## Fm-3m NaCl(100) on Pm-3m KMgF3(100)
r2SCAN+rVV10 results
ideal work of separation: 0.776 J/m2
minimum atom–atom distance between film and substrate: 2.49 angstrom
interfacial dipole: 0.332 eV

## HfGeO4 (112) covered by 1T'-MoTe2 (001)
r2SCAN+rVV10 results
remark: this method failed a lab check: work of separation
ideal work of separation: 0.472 J/m2